First-principles data

When MgIn2N2 (R-3m, no. 166) is calculated with r2SCAN, the modulus of rigidity (G) is 64 GPa and the Young's modulus (Y) is 161 GPa.
When Y2MnRh3Ge4 (P-4m2, no. 115) is calculated with r2SCAN, the Y 4d projected DOS at the Fermi level (states/eV per Y atom) is 0.60, the Mn 3d projected DOS at the Fermi level (states/eV per Mn atom) is 0.47, the Rh 4d projected DOS at the Fermi level (states/eV per Rh atom) is 0.50, the Ge 4s projected DOS at the Fermi level (states/eV per Ge atom) is 0.029 and the Ge 4p projected DOS at the Fermi level (states/eV per Ge atom) is 0.35.
We ran r2SCAN on FeIr2 (C2/m, no. 12) and found that its normalized volume derivative of the magnetic moment, (V/M)(dM/dV) is 0.91 and its bulk modulus of elasticity is 278 GPa.
We ran r2SCAN on Ra2Au (Pnnm, no. 58) and found that its bulk resistivity times mean free path along the axis where the product is largest is 48.5 ×10⁻¹⁶ Ω m².
We ran r2SCAN on Li2BaPt (Pmmn) and found that its bulk modulus B is 33 GPa.
When Ti5Co4Al (P4/mmm, no. 123) (biaxially strained by -3% in the (110) plane, cell otherwise fixed) is calculated with PBEsol, the highest spin magnetic moment among all atomic sites is 0.495 μ_B and the mean biaxial stress (tension positive) is -12.32 GPa.
When Co4Ni4Rh (I4/mmm, no. 139) is calculated with r2SCAN, the bulk resistivity times mean free path along the axis where the product is largest is 7.93 ×10⁻¹⁶ Ω m² and the spin polarization of the current is 60 %.
We ran r2SCAN on the (100) Cr2VTe4 surface (C2/m, no. 12) (terminated by a half layer of V over Te) and found that its local magnetic moment of the topmost V atoms is 2.55 μ_B and its local magnetic moment of the topmost Cr atoms is 3.30 μ_B.
When Sr4Pt5Cd (C2/m) is calculated with r²SCAN with the coupling to phonons, the r2SCAN Sommerfeld coefficient is 16.68 mJ/(mol K²).
We ran r2SCAN on VRh4Zn3 (R-3m, no. 166) and found that its bulk resistivity times mean free path along the axis where the product is largest is 27.0 ×10⁻¹⁶ Ω m².
When V2W2Mo3 (C2/m) (-1.5% biaxial strain in the (001) plane) is calculated with r2SCAN, the E_strain is 10.03 meV per atom and the mean biaxial stress (tension positive) is -7.182 GPa.
When MgZn2N2 (P-3m1, no. 164) is calculated with r²SCAN+SOC (remark: The undoped crystal's own electrons and holes change the coefficient by 10 μV/K or more up to 10¹⁸ per cm³ at 600 K and up to 10¹⁹ at 900 K, and the second set's often at heavier doping and lower temperature too. Those values, of which some even have their sign reversed, hang on the gap, and on giving electrons and holes the same relaxation time. r2SCAN usually makes a gap too narrow. HSE06 gives these bands a gap of 1.45 eV), the S (undoped, 600 K) is -442 μV/K and the S (undoped, 900 K) is -287 μV/K.
When B2AsN (P-4m2, no. 115) (P = 4 GPa) is calculated with r2SCAN (remark: without LO-TO splitting), the highest Γ-point phonon frequency is 871 cm^-1.
When Se2Br (C2/m, no. 12) is calculated with HSE06, the calculated energy band gap is 1.28 eV.
We ran r²SCAN+rVV10 on AgBi2SnSe4 (P2/m, no. 10) and found that its avg. Bader vol. (Ag) is 20.8 Å3, its avg. Bader vol. (Bi) is 25.0 Å3, its avg. Bader vol. (Sn) is 23.1 Å3 and its avg. Bader vol. (Se) is 28.2 Å3.
We ran r²SCAN with HSE06 band edges on a substitutional vanadium impurity at the lithium site in Li8N2Te (I41md, no. 109) (8b site (0, 0.15, 0.18)) and found that its N_unpaired (q = +4) is 0.00, its N_unpaired (q = +3) is 1 and its N_unpaired (q = 0) is 4.